Computed values

Formula & Space group & Functional & Result \\
\hline
tetragonal Sr$_3$CoO$_5$ & I4/mcm, tetragonal & r2SCAN+U & mean Bader basin volume (Sr) 16.3 Å³; mean Bader basin volume (Co) 8.7 Å³; mean Bader basin volume (O) 14.9 Å³ \\
RbAsS3 & P21 & r2SCAN+rVV10 & mean Bader basin volume (Rb) 28.2 Å³; mean Bader basin volume (As) 22.9 Å³; mean Bader basin volume (S) 28.6 Å³ \\
triclinic In$_{12}$Ga$_6$Bi & P$\bar{1}$, triclinic & DFT (r2SCAN) & mean Bader basin volume (In) 26.2 Å³; mean Bader basin volume (Ga) 21.8 Å³; mean Bader basin volume (Bi) 34.2 Å³ \\
orthorhombic Y$_2$Ag & Cmcm, orthorhombic & DFT (r2SCAN) & mean Bader basin volume (Y) 22.3 Å³; mean Bader basin volume (Ag) 33.9 Å³ \\
BaYBSe4 & P21/m & r2SCAN+rVV10 & mean Bader basin volume (Ba) 27.0 Å³; mean Bader basin volume (Y) 15.4 Å³; mean Bader basin volume (B) 6.5 Å³; mean Bader basin volume (Se) 31.4 Å³ \\
tetragonal CaYIn$_6$ & P4/mmm, tetragonal & DFT (r2SCAN) & mean Bader basin volume (Ca) 14.3 Å³; mean Bader basin volume (Y) 17.5 Å³; mean Bader basin volume (In) 28.1 Å³ \\
tetragonal Ru$_2$HfSn & P4/mmm, tetragonal & DFT (r2SCAN) & mean Bader basin volume (Ru) 18.6 Å³; mean Bader basin volume (Hf) 12.4 Å³; mean Bader basin volume (Sn) 16.2 Å³ \\
hexagonal CsPdH$_3$ & P6$_3$/mmc, hexagonal & DFT (r2SCAN) & mean Bader basin volume (Cs) 41.3 Å³; mean Bader basin volume (Pd) 20.8 Å³; mean Bader basin volume (H) 9.5 Å³ \\
AgS2O7 & P-1 & DFT (r2SCAN) & mean Bader basin volume (Ag) 16.2 Å³; mean Bader basin volume (S) 3.8 Å³; mean Bader basin volume (O) 16.1 Å³ \\
monoclinic Sc$_2$Zr$_3$Fe$_2$ & C2/m, monoclinic & DFT (r2SCAN) & mean Bader basin volume (Sc) 13.5 Å³; mean Bader basin volume (Zr) 20.9 Å³; mean Bader basin volume (Fe) 24.7 Å³ \\
CsGdSe2 & R-3m & r2SCAN+rVV10 & mean Bader basin volume (Cs) 37.1 Å³; mean Bader basin volume (Gd) 17.8 Å³; mean Bader basin volume (Se) 37.8 Å³ \\
monoclinic AuGeSiP$_3$ & Cm, monoclinic & DFT (r2SCAN) & mean Bader basin volume (Au) 23.9 Å³; mean Bader basin volume (Ge) 16.5 Å³; mean Bader basin volume (Si) 9.5 Å³; mean Bader basin volume (P) 23.0 Å³ \\